| Compound | Symmetry | Functional | Result |
|---|---|---|---|
| CuMn₅Cl₁₂ | C2/m, monoclinic | r²SCAN+U+rVV10 | electron mass within layers 8.1 m_e; electron density of states mass 9.8 m_e; effective density of conduction states at 300 K 7.8e+20 per cm³; distance to the next conduction band of its spin 3.70 eV; distance to the conduction bottom of the other spin 3.08 eV; hole mass 6.5 m_e |
| Ag₃CuCl₈ | C2/m, monoclinic | r²SCAN+rVV10 | electron mass within layers 3.1 m_e; electron density of states mass 11 m_e; effective density of conduction states at 300 K 9.5e+20 per cm³; distance to the next conduction band of its spin 0.00 eV; hole mass 2.7 m_e; hole mass within layers 3.0 m_e |
| SrCaBr₄ | P2/m, monoclinic | r²SCAN+rVV10 | electron mass within layers 0.61 m_e; electron density of states mass 0.90 m_e; effective density of conduction states at 300 K 2.1e+19 per cm³; distance to the next conduction band 0.16 eV; hole mass 1.2 m_e; hole mass within layers 2.0 m_e |
| LuInBr₆ | C2, monoclinic | r²SCAN+rVV10 | electron mass within layers 0.82 m_e; electron density of states mass 0.85 m_e; effective density of conduction states at 300 K 2e+19 per cm³; distance to the next conduction band 2.14 eV; hole mass 2.0 m_e; hole mass within layers 3.3 m_e |
| YICl | C2/m, monoclinic | r²SCAN+rVV10 | electron mass within layers 0.94 m_e; electron density of states mass 2.4 m_e; effective density of conduction states at 300 K 9.6e+19 per cm³; distance to the next conduction band of its spin 0.34 eV; hole mass 2.8 m_e; hole mass within layers 2.3 m_e |
| BaZnSn₂F₈ | P1̄, triclinic | r²SCAN+rVV10 | electron mass within layers 1.0 m_e; electron density of states mass 1.4 m_e; effective density of conduction states at 300 K 4.4e+19 per cm³; distance to the next conduction band 0.32 eV; hole mass 2.1 m_e; hole mass within layers 1.4 m_e |